r2SCAN with HSE06 band edges gives Ir vacancy in IrSbS in Pbca a zero phonon line (electron capture at charge 0) of 1.20 eV, a relaxation energy (electron capture at charge 0) of 0.15 eV, a mean phonon energy (electron capture at charge 0) of 20 meV, a lower bound on the Huang Rhys factor (electron capture at charge 0) of 7.7, a classical barrier to nonradiative capture (electron capture at charge 0) of 1.75 eV and an emission peak if radiative (electron capture at charge 0) of 1.04 eV. r2SCAN+rVV10 gives monoclinic Br<sub>4</sub>CdCsK in P2<sub>1</sub>/m, #11 an energy above hull of 39 meV/atom, a cohesive energy of 2.88 eV/atom and a density of 3.86 g/cm³. r2SCAN predicts that Pd15Sn4Sb in P4/mmm has a states at the Fermi level per eV per atom of its element (Pd 4d) of 0.13, a states at the Fermi level per eV per atom of its element (Sn 5s) of 0.010, a states at the Fermi level per eV per atom of its element (Sn 5p) of 0.15, a states at the Fermi level per eV per atom of its element (Sb 5s) of 0.028 and a states at the Fermi level per eV per atom of its element (Sb 5p) of 0.44. r2SCAN gives rhombohedral Hf<sub>4</sub>N<sub>5</sub>U in R-3m, #166 (remark: the magnetic order is undecided) a magnetic moment of 0.0 μB/atom. r2SCAN predicts that KEuMo2O8 in P-1 has a bulk modulus of 52 GPa. r2SCAN with spin–orbit coupling gives holes in chalcopyrite As<sub>2</sub>CdGe (remark: The undoped crystal's own electrons and holes change the coefficient by 10 μV/K or more up to 10¹⁹ per cm³ at 600 K and up to 10¹⁹ at 900 K, and the second set's often at heavier doping and lower temperature too. Those values, of which some even have their sign reversed, hang on the gap, and on giving electrons and holes the same relaxation time. r2SCAN usually makes a gap too narrow. HSE06 gives these bands a gap of 0.52 eV) a highest power factor over relaxation time (with a coefficient of at least 100 microvolt per K, 300 K) of 5.0 ×10¹⁰ W/(m K² s) and a highest power factor over relaxation time (with a coefficient of at least 100 microvolt per K, 600 K) of 24 ×10¹⁰ W/(m K² s). PET-OMAD-S (machine-learned potential) gives defect chalcopyrite Ga<sub>2</sub>Te<sub>4</sub>Zn in I-4, #82 a shear modulus (Hill average) of 20.74 GPa, a Young's modulus (Hill average) of 51.39 GPa, an elastic constant C11 of 49.77 GPa, an elastic constant C12 of 21.90 GPa, an elastic constant C13 of 24.97 GPa and an elastic constant C33 of 52.79 GPa. r2SCAN shifted to the HSE06 gap gives Rb5TcO4F2 in Amm2 a refractive index at long wavelengths of 1.64, an electronic permittivity of 2.69, a refractive index at 589 nm of 1.68, a birefringence at long wavelengths of 0.023, a birefringence at 589 nm of 0.034 and an onset of direct absorption at 1 per μm of 2.85 eV. r2SCAN+rVV10 predicts that tetragonal AuCl<sub>6</sub>Cs<sub>2</sub>I in I4/mmm, #139 has a band centre from the valence band top (filled shells, Cl 3p) of -3.49 eV. r2SCAN+rVV10 gives monoclinic C<sub>8</sub>H<sub>2</sub>Cl<sub>2</sub>O<sub>4</sub>Zn in P2<sub>1</sub>/c, #14 an electron mass within layers of 3.1 m_e, an electron density of states mass of 3.6 m_e, an effective density of conduction states at 300 K of 1.7e+20 per cm³, a distance to the next conduction band of 0.10 eV, a hole mass of 5.2 m_e and a hole mass within layers of 3.5 m_e. r2SCAN+rVV10 shifted to the HSE06 gap predicts that monoclinic H<sub>2</sub>MnS<sub>2</sub> in C2/m, #12 has a calculated onset above band gap of 0.47 eV, an onset of direct absorption at 10 per μm of 1.71 eV and an efficiency of an ideal solar cell 0.5 μm thick by direct absorption of 19.9 %. PET-MAD-S 1.6 (machine-learned potential) predicts that monoclinic Be<sub>2</sub>PbSe<sub>4</sub>Zn in Pm, #6 has a volume of 23 Å³/atom. HSE06 gives rhombohedral Pb<sub>6</sub>S<sub>7</sub>Sn in R-3m, #166 a formation energy of -0.5 eV/atom. r2SCAN+U predicts that triclinic MnO<sub>6</sub>VW in P-1, #2 has a calculated least direct gap of 1.37 eV and a calculated band gap with spin-orbit coupling of 1.30 eV. r2SCAN predicts that Sr2CeBiO6 in P21/c has a colour CIELAB (L*) of 45, a colour CIELAB (a*) of 15, a colour CIELAB (b*) of 6 and a colour CIELAB (C*) of 16. HSE06 predicts that MnMoO4 in P4/nbm (on the lattice of CaMoO4) has a largest spin moment on one atom of 4.657 μB and a median energy of the optical transitions of 8.014 eV. r2SCAN+rVV10 predicts that tetragonal Bi<sub>4</sub>LaPd<sub>4</sub> in I4/m, #87 has a unscreened plasma energy of free electrons of 3.22 eV, a least unscreened plasma energy over polarisations of 2.75 eV, a lowest plasmon of 10.79 eV, a plasmonic quality −ε1/ε2 at 633 nm of 0.02, a sunlight absorbed by an opaque piece of 44 % and a daylight through a 10 nm film of 27 %. PBEsol predicts that Si incorporated on the Al sublattice (SiAl) (next to 6 Al and 8 Ru) in orthorhombic Al<sub>4</sub>PtRu<sub>3</sub> in Pmmm, #47 (1-in-16 replacement) has a density of states within about 0.4 eV of the Fermi level of 0.482 states/eV per atom. HSE06 predicts that a S–H defect pair (S<sub>C</sub>–H<sub>i</sub>) in cubic diamond (C) has a binding energy (positive if they attract) (S_C(+1) + H_i(0) → S_C–H_i(+1)) of 3.11 eV, a binding energy (positive if they attract) (S_C(0) + H_i(0) → S_C–H_i(0)) of 2.84 eV and a binding energy (positive if they attract) (S_C(0) + H_i(-1) → S_C–H_i(-1)) of 1.53 eV. r2SCAN+rVV10 predicts that orthorhombic Bi<sub>9</sub>Pb<sub>8</sub>Te<sub>9</sub> in Amm2, #38 (nonmagnetic calculation) has a calculated band gap of 0.0 eV. LDA predicts that hexagonal CMnNb in P-62m, #189 (remark: doubtful: it includes the strain energy of another functional's geometry) has a formation energy of -0.4 eV/atom. SevenNet-0 (machine-learned potential) gives monoclinic HfPtS<sub>8</sub>Ti<sub>2</sub> in C2/m, #12 a bulk modulus of 37 GPa. PBEsol predicts that monoclinic Ba<sub>4</sub>Cl<sub>4</sub>ISb in Cm, #8 has a static dielectric constant of 10. r2SCAN gives rhombohedral Ba<sub>3</sub>Pt<sub>8</sub>Sr in R3m, #160 a formation energy of -0.9 eV/atom.